Computed values

DFT-LDA predicts that Co2Fe2Pd (I4mm, no. 107) has a unit-cell volume of 113.6 Å³, a number of formula units Z of 2 and a volume per atom of 11.36 Å³.

PET-OMAD-S (machine-learned potential) gives ZrTiVN3 (P3m1) a volume of the conventional unit cell (6 atoms) of 58.86 Å³.

HSE06+D3 gives B11Ba4FO20 (Cmc21, no. 36) a unit-cell volume (144 atoms) of 1706 Å³ and a volume per atom of 11.85 Å³.

WC predicts that Hg3ZnTe4 (Fmm2) has a unit cell volume of 1029 Å³ and a number of formula units Z of 4.

PET-OMat-S (machine-learned potential) gives AsGeTa (P4/nmm, no. 129) a unit cell volume of 103.7 Å³ and a number of formula units Z of 2.

AM05 predicts that ordered AgSbSe0.5S2.5 (Cm, no. 8) has a cell volume V of 497.0 Å³, a number of atoms in the cell of 20 and a volume per atom of 24.85 Å³.

HSE06 hybrid DFT gives ReTa4W (P4/mmm, no. 123) a unit-cell volume of 101.7 Å³ and a number of formula units Z of 1.

SCAN gives zinc-blende GeSi a conventional cell volume of 170.3 Å³, a number of formula units Z of 4 and a volume per atom of 21.29 Å³.

PET-OMat-S (machine-learned potential) predicts that FePd5 (R32, no. 155) has a unit-cell volume (hexagonal axes) of 267.4 Å³ and a number of formula units Z of 3.

r2SCAN meta-GGA predicts that CuPaSi (P63/mmc, no. 194) has a cell volume V (6 atoms) of 109.4 Å³.

r2SCAN+rVV10 gives CdCeH7Sc (C2/m, no. 12) a conventional cell volume of 784.0 Å³, a number of atoms in the cell of 80 and a volume per atom of 9.800 Å³.

LAK gives MgP2Sr2 (Cmc21, no. 36) a unit-cell volume of 544.0 Å³ and a number of formula units Z of 4.

r2SCAN+rVV10 gives Cl2PdTe (P-1, no. 2) a cell volume V (8 atoms) of 193.9 Å³ and a volume per atom of 24.24 Å³.

PET-MAD-S 1.6 (machine-learned potential) predicts that NaCl-type ClRb has a cell volume V of 289.3 Å³ and a number of formula units Z of 4.

DFT (PBEsol) gives SrCa (Pmma) a unit cell volume of 185.0 Å³ and a number of atoms in the cell of 4.

DFT-LDA gives BiCu (P63/mmc, no. 194) a unit cell volume of 80.82 Å³, a number of atoms in the cell of 4 and a volume per atom of 20.21 Å³.

r2SCAN meta-GGA predicts that AsGa5NP3 (R3m, no. 160) has a cell volume (hexagonal axes) of 567.3 Å³, a number of atoms in the cell of 30 and a volume per atom of 18.91 Å³.

r2SCAN meta-GGA gives MgO4RhZn (Imma, no. 74) a volume of the unit cell of 300.7 Å³ and a number of atoms in the cell of 28.

SevenNet-l3i5 (machine-learned potential) predicts that CMo2Si (P-6m2, no. 187) has a volume of the conventional unit cell (Z = 1) of 50.91 Å³.

r2SCAN meta-GGA predicts that Cl10Cu3K2Tl4 (Pmm2, no. 25) has a unit cell volume of 487.5 Å³, a number of atoms in the cell of 19 and a volume per atom of 25.66 Å³.

PET-MAD-S 1.6 (machine-learned potential) predicts that InPoRb (P21/m, no. 11) has a cell volume (6 atoms) of 249.6 Å³ and a volume per atom of 41.60 Å³.

r2SCAN+SOC gives AlCuHf2 (Amm2, no. 38) a volume of the unit cell of 143.5 Å³ and a number of formula units Z of 2.

BEEF-vdW predicts that Ru4Ti3 (I4/mmm, no. 139) has a unit cell volume of 207.9 Å³ and a number of formula units Z of 2.

r2SCAN meta-GGA gives GaIn3Mg (P-1, no. 2) a cell volume V of 233.9 Å³ and a number of atoms in the cell of 10.